natisite-type Li<sub>2</sub>VSiO<sub>5</sub> was studied in r2SCAN+U, where its m<sub>n</sub>* parallel to the (001) plane equals 14 m₀ and its electron effective mass m<sub>e</sub>* along the c direction equals 10 m₀.
Li<sub>2</sub>NpHfO<sub>6</sub> (P2<sub>1</sub>/c, No. 14) was studied in r²SCAN, where its electron effective mass along [010] equals 4.7 m₀, its effective electron mass at 12° to the ab-plane normal equals 5.0 m₀ and its electron effective mass m<sub>e</sub>* at 12° from a equals 5.5 m₀.
NaCa<sub>2</sub>AcS<sub>4</sub> (P2/m, No. 10) was studied in r2SCAN+rVV10, where its electron effective mass along [101] equals 0.34 m₀, its electron effective mass along [010] equals 0.36 m₀ and its electron effective mass along [10−1] equals 3.3 m₀.
Within r²SCAN, alpha-YbH<sub>2</sub> is found to have an electron effective mass along [010] of 0.56 m₀, an electron effective mass along [100] of 0.77 m₀ and an electron effective mass m<sub>e</sub>* along the c direction of 1.1 m₀.
CaFe<sub>2</sub>O(BO<sub>3</sub>)<sub>2</sub> (R32, No. 155) was studied in r2SCAN+U, where its m<sub>n</sub>* parallel to the (001) plane equals 34 m₀.
WSe2 (P63mc) was studied in r2SCAN+rVV10, where its m<sub>n</sub>* parallel to the (001) plane equals 0.63 m₀ and its electron effective mass m<sub>e</sub>* along the c direction equals 0.47 m₀.
C6H8CdCl2N2 (P21/m) was studied in r2SCAN+rVV10, where its electron effective mass along [010] equals 0.55 m₀, its electron mass in a direction 2° away from the perpendicular to the b–c plane equals 0.84 m₀ and its m<sub>e</sub>* at 2° from c equals 1.9 m₀.
Zn<sub>3</sub>Mn<sub>3</sub>(AsO<sub>4</sub>)<sub>4</sub> (P2<sub>1</sub>/c, No. 14) was studied in r2SCAN+U, where its effective electron mass along c* equals 0.38 m₀, its electron effective mass along [010] equals 0.39 m₀ and its electron effective mass along [100] equals 0.39 m₀.
RbPrSiTe<sub>4</sub> (P2<sub>1</sub>/m, No. 11) was studied in r2SCAN+rVV10, where its electron effective mass along [010] equals 0.39 m₀, its electron effective mass m<sub>e</sub>* at 4° from a equals 0.67 m₀ and its effective electron mass at 4° to the ab-plane normal equals 6.3 m₀.
C10H10ClNO (P21) was studied in r2SCAN+rVV10, where its electron mass in a direction 3° away from the perpendicular to the b–c plane equals 2.6 m₀, its m<sub>e</sub>* at 3° from c equals 7.7 m₀ and its electron effective mass along [010] equals 36 m₀.
Within r2SCAN+rVV10, ZnMoPoO6 (P21212) is found to have an electron effective mass along [100] of 0.97 m₀, an electron effective mass along [010] of 1.2 m₀ and an electron effective mass m<sub>e</sub>* along the c direction of 6.2 m₀.
Within r2SCAN+U+rVV10, Tl<sub>2</sub>CoBr<sub>2</sub>F<sub>2</sub> (C2/m, No. 12) is found to have an electron effective mass along [010] of 7.2 m₀ and an electron effective mass along [100] of 42 m₀.
Within r²SCAN, K2CaPu3O12 (C2/m) is found to have an electron effective mass along [010] of 2.5 m₀ and an electron effective mass m<sub>e</sub>* at 11° from a of 16 m₀.
Within r²SCAN, Hf<sub>2</sub>ZrNi<sub>4</sub>Bi<sub>2</sub>Sb<sub>2</sub> (I-42m, No. 121) is found to have a m<sub>n</sub>* parallel to the (001) plane of 1.3 m₀ and an electron effective mass m<sub>e</sub>* along the c direction of 0.43 m₀.
Within r²SCAN, Pr<sub>3</sub>SbO<sub>7</sub> (Cmcm, No. 63) is found to have an electron effective mass along [100] of 0.48 m₀, an electron effective mass along [010] of 0.61 m₀ and an electron effective mass m<sub>e</sub>* along the c direction of 0.64 m₀.
Na<sub>2</sub>CrO<sub>4</sub>·4H<sub>2</sub>O (P2<sub>1</sub>/c, No. 14) was studied in r²SCAN, where its electron effective mass m<sub>e</sub>* at 7° from a equals 28 m₀ and its effective electron mass at 7° to the ab-plane normal equals 42 m₀.
Within r2SCAN+rVV10, CrTe<sub>3</sub> (P2<sub>1</sub>/c, No. 14) is found to have an electron effective mass along [010] of 0.49 m₀, an electron effective mass m<sub>e</sub>* along the c direction of 0.70 m₀ and a conduction-band effective mass along the bc-plane normal of 14 m₀.
H6Li3MnNa (R-3m, rhombohedral) was studied in r²SCAN, where its m<sub>n</sub>* parallel to the (001) plane equals 2.9 m₀ and its electron effective mass m<sub>e</sub>* along the c direction equals 1.4 m₀.
Within r2SCAN+rVV10, TlBiOSe (P4/nmm, No. 129) is found to have a m<sub>n</sub>* parallel to the (001) plane of 0.18 m₀ and an electron effective mass m<sub>e</sub>* along the c direction of 0.29 m₀.
Within r2SCAN+rVV10, KS<sub>3</sub> (P2<sub>1</sub>/c, No. 14) is found to have an electron effective mass along [010] of 1.1 m₀, an electron mass in a direction 11° away from the perpendicular to the b–c plane of 2.0 m₀ and a m<sub>e</sub>* at 11° from c of 2.2 m₀.
CuMg<sub>4</sub>O<sub>5</sub> (C2/m, No. 12) was studied in r²SCAN, where its electron effective mass along [010] equals 1.3 m₀ and its electron effective mass at 13° from [10−1] equals 36 m₀.
Within r²SCAN, CsDy<sub>2</sub>Cu<sub>3</sub>S<sub>5</sub> (Cmcm, No. 63) is found to have an electron effective mass along [100] of 0.31 m₀, an electron effective mass m<sub>e</sub>* along the c direction of 2.1 m₀ and an electron effective mass along [010] of 2.8 m₀.
Within r2SCAN+rVV10, K<sub>2</sub>Sb<sub>2</sub>TeS<sub>3</sub> (P1, No. 1) is found to have an electron effective mass m<sub>e</sub>* at 7° from a of 0.12 m₀, an electron effective mass at 16° from [01−1] of 1.2 m₀ and an effective electron mass at 23° to the ab-plane normal of 5.5 m₀.
Within r2SCAN+rVV10, Ac2NBr3 (Ibam) is found to have an electron effective mass along [100] of 0.44 m₀, an electron effective mass m<sub>e</sub>* along the c direction of 1.1 m₀ and an electron effective mass along [010] of 1.2 m₀.
Within r2SCAN+rVV10, NaCeSe2 (R-3m) is found to have a m<sub>n</sub>* parallel to the (001) plane of 7.8 m₀ and an electron effective mass m<sub>e</sub>* along the c direction of 7.5 m₀.
CaFe2O4-type BaLa<sub>2</sub>O<sub>4</sub> was studied in r²SCAN, where its electron effective mass along [010] equals 0.67 m₀, its electron effective mass m<sub>e</sub>* along the c direction equals 0.93 m₀ and its electron effective mass along [100] equals 1.3 m₀.
KTlMnCl<sub>4</sub> (P2<sub>1</sub>/m, No. 11) was studied in r2SCAN+U+rVV10, where its electron effective mass at 5° from [101] equals 0.80 m₀, its electron effective mass at 16° from [10−1] equals 1.3 m₀ and its electron effective mass along [010] equals 2.5 m₀.
Within r2SCAN+rVV10, α-BeI2 (Ibam) is found to have an electron effective mass along [100] of 0.69 m₀, an electron effective mass along [010] of 0.84 m₀ and an electron effective mass m<sub>e</sub>* along the c direction of 1.4 m₀.
KFeHfS<sub>3</sub> (P2<sub>1</sub>/m, No. 11) was studied in r²SCAN, where its electron effective mass along [010] equals 0.36 m₀, its electron mass in a direction 17° away from the perpendicular to the b–c plane equals 1.4 m₀ and its m<sub>e</sub>* at 17° from c equals 2.6 m₀.
Within r²SCAN, Na<sub>5</sub>LuMo<sub>4</sub>O<sub>16</sub> (I4<sub>1</sub>/a, No. 88) is found to have a m<sub>n</sub>* parallel to the (001) plane of 3.5 m₀ and an electron effective mass m<sub>e</sub>* along the c direction of 7.1 m₀.
Within r2SCAN+rVV10, K3PrTb2Se6 (C2/m) is found to have an electron effective mass along [010] of 0.47 m₀, an electron effective mass along [100] of 0.47 m₀ and an effective electron mass along c* of 0.72 m₀.
Within r2SCAN+U+rVV10, Rb<sub>2</sub>WI<sub>6</sub> (I4/m, No. 87) is found to have a m<sub>n</sub>* parallel to the (001) plane of 1.8 m₀.